Computed values

r2SCAN predicts that SnGeO4 [I41md] has a highest longitudinal-optic (LO) polar mode frequency of 785 1/cm. r2SCAN and HSE06 predicts that Ba2Cu(BO3)2 [C2/m] has a highest longitudinal-optic (LO) polar mode frequency of 1382 1/cm. r2SCAN and r2SCAN+rVV10 gives K2NiF4-type Cs2CdCl4 a highest longitudinal-optic (LO) polar mode frequency of 269 1/cm. r2SCAN gives K3Na2LiTeO6 [Cc] a highest longitudinal-optic (LO) polar mode frequency of 673 1/cm. r2SCAN gives Li7TaO6 [R3] a highest longitudinal-optic (LO) polar mode frequency of 797 1/cm. r2SCAN+U and PBEsol+U gives Sr6CoRu2O12 [C2/m] a highest longitudinal-optic (LO) polar mode frequency of 778 1/cm. r2SCAN gives AgInGeS4 [I-4] a highest longitudinal-optic (LO) polar mode frequency of 403 1/cm. r2SCAN predicts that C-type Tm2Si2O7 has a highest longitudinal-optic (LO) polar mode frequency of 1166 1/cm. r2SCAN gives BaAl2GeS6 [P1] a highest longitudinal-optic (LO) polar mode frequency of 505 1/cm. r2SCAN+U and HSE06 gives CaLaFeTaO6 [Pc] a highest longitudinal-optic (LO) polar mode frequency of 765 1/cm. r2SCAN predicts that NdTm3S6 [P21/m] has a highest longitudinal-optic (LO) polar mode frequency of 355 1/cm. r2SCAN gives post-perovskite MgGeO3 [Cmcm] a highest longitudinal-optic (LO) polar mode frequency of 783 1/cm. r2SCAN+rVV10 and PBEsol+U predicts that Ba2MnAs2 [Ibam] has a highest longitudinal-optic (LO) polar mode frequency of 221 1/cm. r2SCAN+U and HSE06 gives NbVF6 [Fm-3m] (remark: has imaginary modes) a highest longitudinal-optic (LO) polar mode frequency of 654 1/cm. r2SCAN and r2SCAN+rVV10 predicts that chalcopyrite CuAlTe2 has a highest longitudinal-optic (LO) polar mode frequency of 334 1/cm. r2SCAN predicts that Mg2CdZn2S5 [I-4m2] has a highest longitudinal-optic (LO) polar mode frequency of 416 1/cm. r2SCAN predicts that LaSb5O12 [R-3m] has a highest longitudinal-optic (LO) polar mode frequency of 812 1/cm. PBEsol+U gives A-type Eu2O3 a highest longitudinal-optic (LO) polar mode frequency of 587 1/cm. r2SCAN and r2SCAN+rVV10 gives SnBr2 [Pnma] a highest longitudinal-optic (LO) polar mode frequency of 185 1/cm. r2SCAN predicts that CaMg2N2 [P-3m1] has a highest longitudinal-optic (LO) polar mode frequency of 657 1/cm. r2SCAN+U and HSE06 gives NbV2O6 [P1] a highest longitudinal-optic (LO) polar mode frequency of 910 1/cm. r2SCAN and r2SCAN+rVV10 gives HfSe3 [P21/m] a highest longitudinal-optic (LO) polar mode frequency of 294 1/cm. r2SCAN predicts that Ba3Pt2ZrO9 [P63/mmc] has a highest longitudinal-optic (LO) polar mode frequency of 763 1/cm. r2SCAN gives half-Heusler ErAuSn [F-43m] a highest longitudinal-optic (LO) polar mode frequency of 139 1/cm. r2SCAN+U and HSE06 predicts that olivine MgNiSiO4 has a highest longitudinal-optic (LO) polar mode frequency of 1065 1/cm. r2SCAN predicts that Li5NCl2 [R-3m] has a highest longitudinal-optic (LO) polar mode frequency of 712 1/cm.